DFT results

CoCu₃ in Cmmm by PBEsol => volume of the unit cell 89.23 Å³, number of formula units Z 2